DFT results

CaLu2O4 [Pnma], O vacancy, site 4c at 0.49 0.25 0.29 by r2SCAN with HSE06 band edges (remark: further charges may be stable) → (+/2+) level relative to the valence band maximum 3.03 eV, (+/2+) level's depth below the conduction band minimum 2.31 eV, (0/+) level relative to the valence band maximum 4.00 eV, (0/+) level's depth below the conduction band minimum 1.34 eV
LaZnPO [P4/nmm], substitutional C on the P site (C_P) by HSE (remark: further charges may be stable) → (−/0) level relative to the valence band maximum 0.56 eV, (−/0) level's depth below the conduction band minimum 0.87 eV
AlSnSbO6 [P-31c], substitutional Mg on the Al site (Mg_Al) by r2SCAN with HSE06 band edges (remark: further charges may be stable) → (−/0) level relative to the valence band maximum 1.27 eV, (−/0) level's depth below the conduction band minimum 2.29 eV
wolframite-type ScNbO4 [P2/c], substitutional Mg on the Sc site (Mg_Sc) by DD-RSH-CAM (remark: further charges may be stable) → (0/3+) level relative to the valence band maximum 1.56 eV, (0/3+) level's depth below the conduction band minimum 4.75 eV, (−/0) level relative to the valence band maximum 1.86 eV, (−/0) level's depth below the conduction band minimum 4.45 eV
cassiterite (SnO2), Ga–Ga complex (Ga_Sn–Ga_Sn) by PBE0 → (−/0) level relative to the valence band maximum 1.03 eV, (2−/−) level relative to the valence band maximum 1.84 eV
cubic BAs [F-43m], vacancy of B next to interstitial H by r²SCAN (remark: at or just beyond a band edge in HSE06) → (0/+) level relative to the valence band maximum -0.09 eV
PdGeSeS2 [C2/m], Pd antisite on the Ge site (Pd_Ge) by HSE → (−/0) level relative to the valence band maximum 0.86 eV, (−/0) level's depth below the conduction band minimum 1.18 eV, (2−/−) level relative to the valence band maximum 1.79 eV, (2−/−) level's depth below the conduction band minimum 0.25 eV
Dy3CuGeSe7 [P6_3], substitutional Ni on the Cu site (Ni_Cu) by HSE (remark: 4f levels left out) → (0/+) level relative to the valence band maximum 0.95 eV, (0/+) level's depth below the conduction band minimum 1.09 eV, (−/0) level relative to the valence band maximum 1.94 eV, (−/0) level's depth below the conduction band minimum 0.10 eV
Hf2RhIrAs2 [Pm], interstitial H by r2SCAN with HSE06 band edges → (0/+) level relative to the valence band maximum 0.56 eV, (0/+) level's depth below the conduction band minimum 0.00 eV
In3GaO6 [R-3], In vacancy by r2SCAN with HSE06 band edges → (0/+) level relative to the valence band maximum 1.36 eV, (0/+) level's depth below the conduction band minimum 1.64 eV, (3−/2−) level relative to the valence band maximum 2.09 eV, (3−/2−) level's depth below the conduction band minimum 0.91 eV
Bi25VO40 [C2], O monovacancy (v_O), Wyck. 4c, x/a = 0.14, y/b = 0.89, z/c = 0.99 by r2SCAN with HSE06 band edges (remark: further charges may be stable) → (0/2+) level relative to the valence band maximum 2.61 eV, (0/2+) level's depth below the conduction band minimum 0.35 eV
chalcopyrite LiAlTe2, substitutional F on the Te site (F_Te) by r2SCAN+rVV10 with HSE06 band edges → (0/+) level relative to the valence band maximum 1.63 eV, (0/+) level's depth below the conduction band minimum 1.46 eV, (−/0) level relative to the valence band maximum 1.74 eV, (−/0) level's depth below the conduction band minimum 1.34 eV
CuAu-ordered GaAlN2 [P-4m2], N on Ga's site by r2SCAN with HSE06 band edges → (+/2+) level relative to the valence band maximum 1.00 eV, (+/2+) level's depth below the conduction band minimum 3.17 eV, (0/+) level relative to the valence band maximum 2.15 eV, (0/+) level's depth below the conduction band minimum 2.02 eV, (−/0) level's depth below the conduction band minimum 1.79 eV, (2−/−) level relative to the valence band maximum 3.93 eV
Ni2Sc2O7 [Fd-3m], Fe on Ni's site by r2SCAN with HSE06 band edges (remark: further charges may be stable) → (0/+) level relative to the valence band maximum 1.21 eV, (0/+) level's depth below the conduction band minimum 0.79 eV
CdIn2GeAs4 [I-42m], substitutional Pr on the Cd site (Pr_Cd) by HSE (remark: 4f levels left out) → (0/+) level relative to the valence band maximum 0.47 eV, (0/+) level's depth below the conduction band minimum 0.00 eV
MgZnO2 [P3m1], substitutional Tm on the Zn site (Tm_Zn) by r2SCAN with HSE06 band edges (remark: 4f levels left out) → (0/+) level relative to the valence band maximum 3.46 eV, (0/+) level's depth below the conduction band minimum 0.08 eV
defect chalcopyrite HgAl2Se4, Al monovacancy (V_Al), 2b position, fractional coordinates 0, 0, 0.5 by HSE (remark: further charges may be stable) → (2+/3+) level relative to the valence band maximum 0.71 eV, (2+/3+) level's depth below the conduction band minimum 1.70 eV, (+/2+) level relative to the valence band maximum 0.85 eV, (+/2+) level's depth below the conduction band minimum 1.56 eV, (−/+) level relative to the valence band maximum 1.43 eV, (−/+) level's depth below the conduction band minimum 0.98 eV
monoclinic HfO2, La–vacancy complex (La_Hf–V_O) by PBE0 (remark: at or just beyond a band edge in HSE06) → (3−/2−) level relative to the valence band maximum 6.13 eV, (3−/2−) level's depth below the conduction band minimum 0.32 eV
Be2Te7Cl6 [Pnnm], Cl monovacancy (V_Cl), Wyckoff site 8h, x = 0.14, y = 0.15, z = 0.15 by DD-RSH-CAM → (−/+) level relative to the valence band maximum 1.17 eV, (−/+) level's depth below the conduction band minimum 0.91 eV
wurtzite AlN [P63mc], O on N's site next to interstitial N by PBE0 (remark: O_N–N_i(-2) has rearranged away from the named sites) → (2−/0) level relative to the valence band maximum 3.71 eV
K8At5Br3 [R-3m], substitutional Ba on the K site (Ba_K), Wyck. 6c, x/a = 0, y/b = 0, z/c = 0.26 by r2SCAN+rVV10 with HSE06 band edges → (0/+) level relative to the valence band maximum 3.85 eV, (0/+) level's depth below the conduction band minimum 0.16 eV
HgCdTe2 [P-4m2], substitutional F on the Te site (F_Te) by r2SCAN+rVV10 with HSE06 band edges (remark: further charges may be stable) → (−/+) level relative to the valence band maximum 0.68 eV, (−/+) level's depth below the conduction band minimum 0.04 eV
HfSe3 [P2_1/m], substitutional Br on the Se site (Br_Se), at (0.74, 0.25, 0.45) on a 2e lattice site by r2SCAN+rVV10 with HSE06 band edges (remark: further charges may be stable) → (0/+) level relative to the valence band maximum 0.90 eV, (0/+) level's depth below the conduction band minimum 0.04 eV
O0.4545Si0.3636N0.1818 glass, substitutional C on the O site (C_O), ⟨…⟩ over sites by r²SCAN (remark: the same calculation in HSE06 failed its lab check in oxides; a learned potential made the glass) → (+/2+) level relative to the valence band maximum -0.10 eV, (0/+) level relative to the valence band maximum 0.82 eV, (−/0) level relative to the valence band maximum 2.17 eV, (2−/−) level relative to the valence band maximum 3.43 eV, (−/+) level relative to the valence band maximum 1.50 eV
HgCd2O3 [R-3m], In on Cd's site by DD-RSH-CAM (remark: further charges may be stable) → (0/+) level relative to the valence band maximum 1.97 eV, (0/+) level's depth below the conduction band minimum 0.02 eV
corundum-type Mg4Nb2O9, substitutional Ti on the Nb site (Ti_Nb) by HSE → (+/2+) level relative to the valence band maximum 0.25 eV, (+/2+) level's depth below the conduction band minimum 5.02 eV, (0/+) level relative to the valence band maximum 0.84 eV, (0/+) level's depth below the conduction band minimum 4.43 eV, (−/0) level relative to the valence band maximum 0.87 eV, (−/0) level's depth below the conduction band minimum 4.40 eV
WMoSe4 [P-6m2], Se antisite on the Mo site (Se_Mo) by r2SCAN+rVV10 with HSE06 band edges (remark: further charges may be stable) → (−/0) level relative to the valence band maximum 0.69 eV, (−/0) level's depth below the conduction band minimum 0.72 eV, (2−/−) level relative to the valence band maximum 1.40 eV, (2−/−) level's depth below the conduction band minimum 0.02 eV
Zn2SnSiP4 [I-4], Sn vacancy by HSE (remark: further charges may be stable) → (4−/3−) level relative to the valence band maximum 1.87 eV, (4−/3−) level's depth below the conduction band minimum 0.08 eV
α-quartz SiO2, C–C complex (C_Si–C_Si) by PBE0 (remark: the host may rearrange around C_Si–C_Si(-1); the host may rearrange around C_Si–C_Si(-2); some electrons of C_Si–C_Si(-2) may be the host's own) → (2−/−) level relative to the valence band maximum 7.41 eV
K2(OH)Br [P21/m], H vacancy by r2SCAN with HSE06 band edges (remark: further charges may be stable) → (−/0) level relative to the valence band maximum 3.45 eV, (−/0) level's depth below the conduction band minimum 1.73 eV
Pb4O(BO3)(PO4) [P2_1/c], substitutional C on the O site (C_O), at (0.21, 0.72, 0.16) on a 4e lattice site by HSE → (3+/4+) level relative to the valence band maximum 1.73 eV, (3+/4+) level's depth below the conduction band minimum 2.18 eV, (2−/−) level relative to the valence band maximum 2.07 eV, (2−/−) level's depth below the conduction band minimum 1.84 eV
hafnon (HfSiO4), Si–Y complex (Si_Hf–Y_Hf) by PBE0 → (−/0) level relative to the valence band maximum 1.52 eV, (2−/−) level relative to the valence band maximum 5.63 eV, (3−/2−) level relative to the valence band maximum 6.25 eV